{"formula": "spinel ZnCr₂Se₄", "xc": "HSE06+D3", "remark": "D3 may have made this false", "heat of formation [eV/atom]": -0.98}
{"formula": "Rh3Co", "sg": "Pm-3m", "xc": "r2SCAN", "heat of formation [eV/atom]": 0.01}
{"formula": "Co2B6O9F3(NO3)", "sg": "R-3", "xc": "r2SCAN+U+rVV10", "heat of formation [eV/atom]": -2.17}
{"formula": "In₄SbP₃", "sg": "Cm", "xc": "PBEsol", "heat of formation [eV/atom]": -0.13}
{"formula": "Al₂Se₅", "sg": "C2/m", "xc": "HSE06+D3(BJ)", "heat of formation [eV/atom]": -0.65}
{"formula": "ZnLi₇", "sg": "Fm3̄m", "xc": "r2SCAN", "heat of formation [eV/atom]": -0.02}
{"formula": "Zr₂MnPd", "sg": "P4/mmm", "xc": "r2SCAN", "heat of formation [eV/atom]": -0.35}
{"formula": "Fe₃Pt₄Ag", "sg": "P4/mmm", "xc": "r2SCAN", "heat of formation [eV/atom]": -0.27}
{"formula": "Rb2CoF4", "sg": "I4/mmm", "xc": "r2SCAN", "heat of formation [eV/atom]": -2.71}
{"formula": "scheelite-type SrWO₄", "measured": "formation enthalpy -393 kcal/mol (298 K)", "xc": "r2SCAN+rVV10, corrected for spin-orbit coupling", "heat of formation [eV/atom]": -2.91}
{"formula": "CaI₂", "sg": "P3̄m1", "measured": "formation enthalpy -535 kJ/mol (298 K)", "xc": "revTPSS", "remark": "it relaxed far from the starting structure", "heat of formation [eV/atom]": -1.72}
{"formula": "Sr2Zn5Si3", "sg": "P4mm", "xc": "r2SCAN", "heat of formation [eV/atom]": -0.36}
{"formula": "Cu₁₀AgAu", "sg": "C2/m", "xc": "HSE06", "heat of formation [eV/atom]": 0.00}
{"formula": "TiWO₅", "sg": "P1̄", "xc": "r2SCAN+rVV10", "heat of formation [eV/atom]": -2.75}
{"formula": "Sc2Co5GeB2", "sg": "P4/mbm", "xc": "r2SCAN", "heat of formation [eV/atom]": -0.47}
{"formula": "Ca₄AgAl", "sg": "P4/mmm", "xc": "r2SCAN", "heat of formation [eV/atom]": -0.17}
{"formula": "Sc4FeZn3", "sg": "P4/mmm", "xc": "PBEsol", "heat of formation [eV/atom]": -0.32}
{"formula": "Ti₄Ge₂SnPb", "sg": "P2/m", "xc": "MACE-MPA-0 (machine-learned potential)", "heat of formation [eV/atom]": -0.24}
{"formula": "SrCaCr₂O₈", "sg": "I4̄m2", "xc": "r2SCAN", "heat of formation [eV/atom]": -2.53}
{"formula": "alpha-Co₂Si", "measured": "formation enthalpy -27.6 kcal/mol (Co2Si type, orthorhombic)", "xc": "r2SCAN+rVV10", "heat of formation [eV/atom]": -0.33}
{"formula": "Sc₆Rh₅Si", "sg": "Cmmm", "xc": "r2SCAN", "heat of formation [eV/atom]": -0.97}
{"formula": "Ba2NiRh", "sg": "R3m", "xc": "r2SCAN+rVV10", "heat of formation [eV/atom]": -0.14}
{"formula": "CrIr₂", "sg": "Cm", "xc": "HSE06", "heat of formation [eV/atom]": 0.24}
{"formula": "Sc₂SeS₂", "sg": "Fddd", "xc": "r2SCAN", "heat of formation [eV/atom]": -2.12}
{"formula": "Tl2ZnBr8", "sg": "C2/m", "xc": "r2SCAN+rVV10", "heat of formation [eV/atom]": -0.63}
{"formula": "Nb3S2", "sg": "I4/mmm", "xc": "r2SCAN+rVV10", "heat of formation [eV/atom]": -0.89}
{"formula": "SrSeO₄", "sg": "I4₁/amd", "measured": "SrSeO4 (P21/c): formation enthalpy -1143 kJ/mol (298 K)", "xc": "r2SCAN", "heat of formation [eV/atom]": -1.83}
{"formula": "K₃PaNp₂O₉", "sg": "P3̄m1", "xc": "r2SCAN", "heat of formation [eV/atom]": -3.10}
{"formula": "LuU₂N₂Se₃", "sg": "I4/mmm", "xc": "r2SCAN", "heat of formation [eV/atom]": -1.84}
{"formula": "TlAgNpBr₆", "sg": "P3̄1c", "xc": "r2SCAN+U", "heat of formation [eV/atom]": -1.23}
{"formula": "La₃Pt₂Cu₄", "sg": "C2/m", "xc": "r2SCAN", "heat of formation [eV/atom]": -0.61}
{"formula": "La₂OTe₂", "sg": "Ibam", "xc": "r2SCAN", "heat of formation [eV/atom]": -2.55}